DFT results

According to r²SCAN+rVV10 with HSE06 band edges, the tetragonal diplatinum silicide (112)/distorted antiperovskite Ca3AsN(100) interface (remark: this method failed a lab check: a barrier's change between two metals on one substrate) has an electron barrier height of 1.49 eV and a hole barrier height of 0.14 eV.
According to r²SCAN+rVV10 with HSE06 band edges, the cubic Pd16S7(110)/rhombohedral RbTbSe2(10-14) interface (remark: this method failed a lab check: a barrier's change between two metals on one substrate; 4f levels left out) has an electron barrier height of 1.29 eV and a hole barrier height of 1.25 eV.
At the r²SCAN with HSE06 band edges level, CoSi on Si(001), with segregated N (remark: this method failed its lab check) shows an electron barrier height of 0.68 eV and a hole barrier height of 0.44 eV.
At the r²SCAN with HSE06 band edges level, silicon(100) contacted by nickel monosilicide, with segregated Zr (remark: this method failed a lab check: a barrier's change on adding atoms) shows an electron barrier height of 0.337 eV and a hole barrier height of 0.782 eV.
According to r²SCAN+rVV10 with HSE06 band edges, the cubic TmAu(110)/cubic cadmium selenide (110) interface (remark: this method failed a lab check: a barrier's change between two metals on one substrate; 4f levels left out) has an electron barrier height of -0.230 eV and a hole barrier height of 1.62 eV.
At the r²SCAN+rVV10 with HSE06 band edges level, the 3C-Ag(110)/B3 beryllium telluride (110) interface (remark: this method failed a lab check: a barrier's change between two metals on one substrate) shows an electron barrier height of 1.44 eV and a hole barrier height of 0.942 eV.
According to r²SCAN with HSE06 band edges, Er5Si3 on Si(111), with segregated P (remark: this method failed its lab check; 4f levels left out) has an electron barrier height of 0.33 eV and a hole barrier height of 0.78 eV.
At the r²SCAN with HSE06 band edges level, gallium arsenide (100) contacted by niobium monosulfide (remark: this method failed its lab check) shows an electron barrier height of 0.60 eV and a hole barrier height of 0.62 eV.
At the r²SCAN+rVV10 with HSE06 band edges level, the cubic Nb3Pt(100)/4H silicon carbide (11-20) interface (remark: this method failed a lab check: a barrier's change between two metals on one substrate) shows an electron barrier height of 1.68 eV and a hole barrier height of 1.47 eV.
At the r²SCAN with HSE06 band edges level, 3C-SiC(100) contacted by yttrium dihydride (remark: this method failed its lab check) shows an electron barrier height of 0.46 eV and a hole barrier height of 1.77 eV.
According to r²SCAN+rVV10 with HSE06 band edges, the cubic ScPt(110)/monoclinic vanadium pentoxide (001) interface (remark: this method failed a lab check: a barrier's change between two metals on one substrate) has an electron barrier height of 0.290 eV and a hole barrier height of 2.54 eV.
At the r²SCAN+rVV10 with HSE06 band edges level, I4/mmm TiH2(101) on P4/nmm TmOI(001) (remark: this method failed a lab check: a barrier's change between two metals on one substrate; 4f levels left out) shows an electron barrier height of 0.88 eV and a hole barrier height of 3.14 eV.
According to r²SCAN+rVV10 with HSE06 band edges, the D0a Cu3Al(001)/cubic gallium phosphide (110) interface (remark: this method failed a lab check: a barrier's change between two metals on one substrate) has an electron barrier height of 1.24 eV and a hole barrier height of 0.97 eV.